With r²SCAN+rVV10 with HSE06 band edges, we obtain for S on Ge's site in PdGeS3 (C2/m) (in the growth that favours it most) (remark: further charges may be stable) a formation energy with Fermi level at valence band top (charge +2) of 2.25 eV, a formation energy with Fermi level at valence band top (charge +1) of 1.46 eV and a formation energy with Fermi level at valence band top (charge 0) of 2.45 eV. Calculations on hydrogen in an interstitial position (H_{i}) in CuZn2AlSe4 (I-42m) (in the growth that favours it most) with r²SCAN with HSE06 band edges yield a formation energy with Fermi level at valence band top (charge +1) of 0.87 eV, a formation energy with Fermi level at valence band top (charge 0) of 2.27 eV and a formation energy with Fermi level at valence band top (charge -1) of 3.41 eV. With r²SCAN with HSE06 band edges, we obtain for a nitrogen self-interstitial (N_{i}) in Ga7BN8 (Cm) (in the growth that favours it most) (remark: further charges may be stable) a formation energy with Fermi level at valence band top (charge +2) of 1.84 eV, a formation energy with Fermi level at valence band top (charge +1) of 2.85 eV, a formation energy with Fermi level at valence band top (charge 0) of 4.00 eV, a formation energy with Fermi level at valence band top (charge -1) of 6.45 eV and a formation energy with Fermi level at valence band top (charge -3) of 12.76 eV. With r²SCAN with HSE06 band edges, we obtain for C on O's site in beta-PtO2 (Pnnm) (in equilibrium with the phases into which the crystal would decompose) (remark: further charges may be stable) a formation energy with Fermi level at valence band top (charge 0) of 4.27 eV. With r²SCAN with HSE06 band edges, we obtain for a samarium-on-rubidium antisite defect (Sm_{Rb}) in RbSmO2 (R-3m) (in the growth that favours it most) (remark: further charges may be stable) a formation energy with Fermi level at valence band top (charge +2) of -4.96 eV and a formation energy with Fermi level at valence band top (charge +1) of -0.75 eV. Calculations on a terbium atom occupying a strontium lattice site (Tb_{Sr}) in Sr5SeS4 (C2/m) (site 4i at 0.4 0 0.6, in the growth that favours it most) with r²SCAN+rVV10 with HSE06 band edges (remark: further charges may be stable) yield a formation energy with Fermi level at valence band top (charge +1) of -2.55 eV and a formation energy with Fermi level at valence band top (charge 0) of 0.69 eV. Calculations on a palladium-site vacancy (V_{Pd}) in La2ZnPdO6 (P21/c) (in equilibrium with the phases into which the crystal would decompose) with r²SCAN with HSE06 band edges (remark: further charges may be stable) yield a formation energy with Fermi level at valence band top (charge +2) of 3.36 eV, a formation energy with Fermi level at valence band top (charge 0) of 5.29 eV, a formation energy with Fermi level at valence band top (charge -2) of 8.14 eV and a formation energy with Fermi level at valence band top (charge -4) of 10.93 eV. With r²SCAN+rVV10 with HSE06 band edges, we obtain for a potassium self-interstitial (K_{i}) in K2AuP (Cmcm) (in the growth that favours it most) a formation energy with Fermi level at valence band top (charge +1) of 0.83 eV and a formation energy with Fermi level at valence band top (charge 0) of 2.28 eV. With r²SCAN+rVV10 with HSE06 band edges, we obtain for Te vacancy in Sb2OTe2 (C2/m) (site 4i at 0.35 0 0.41, in the growth that favours it most) (remark: further charges may be stable) a formation energy with Fermi level at valence band top (charge +2) of 0.36 eV and a formation energy with Fermi level at valence band top (charge +1) of 0.43 eV. With r²SCAN+rVV10 with HSE06 band edges, we obtain for interstitial H in Cs2Ni3S4 (P63/mmc) (in the growth that favours it most) a formation energy with Fermi level at valence band top (charge 0) of 1.59 eV and a formation energy with Fermi level at valence band top (charge -1) of 3.61 eV. Calculations on a lanthanum-site vacancy (V_{La}) in La6MoO12 (R-3) (in the growth that favours it most) with r²SCAN with HSE06 band edges (remark: further charges may be stable) yield a formation energy with Fermi level at valence band top (charge +3) of 1.31 eV, a formation energy with Fermi level at valence band top (charge +2) of 2.05 eV, a formation energy with Fermi level at valence band top (charge +1) of 3.47 eV, a formation energy with Fermi level at valence band top (charge 0) of 4.70 eV, a formation energy with Fermi level at valence band top (charge -1) of 6.25 eV and a formation energy with Fermi level at valence band top (charge -3) of 9.27 eV. With r²SCAN+rVV10 with HSE06 band edges, we obtain for a vanadium atom occupying an antimony lattice site in BiSb7Te12 (C2/m) (site 8j at 0.1 0.25 0.81, in the growth that favours it most) (remark: further charges may be stable) a formation energy with Fermi level at valence band top (charge -1) of 0.47 eV. With r²SCAN with HSE06 band edges, we obtain for a bromine atom occupying a sulfur lattice site (Br_{S}) in BaRh2Ge4S6 (Pbca) (site 8c at 0.0 0.55 0.0, in the growth that favours it most) a formation energy with Fermi level at valence band top (charge +1) of -0.14 eV. Calculations on a magnesium atom occupying an aluminum lattice site (Mg_{Al}) in Ag2Al2TeS3 (C2) (in the growth that favours it most) with r²SCAN with HSE06 band edges (remark: further charges may be stable) yield a formation energy with Fermi level at valence band top (charge 0) of 1.51 eV and a formation energy with Fermi level at valence band top (charge -1) of 2.16 eV. Calculations on a lithium atom occupying a cadmium lattice site (Li_{Cd}) in AgCd2InSe4 (I-42m) (in the growth that favours it most) with r²SCAN+rVV10 with HSE06 band edges yield a formation energy with Fermi level at valence band top (charge +1) of 1.64 eV, a formation energy with Fermi level at valence band top (charge 0) of 0.98 eV and a formation energy with Fermi level at valence band top (charge -1) of 1.04 eV. Calculations on a cerium atom occupying a zinc lattice site (Ce_{Zn}) in Zn3SeS2 (Cc) (site 4a at 0.02 0.24 0.5, in the growth that favours it most) with r²SCAN with HSE06 band edges (remark: further charges may be stable) yield a formation energy with Fermi level at valence band top (charge +2) of -0.03 eV and a formation energy with Fermi level at valence band top (charge +1) of 0.03 eV.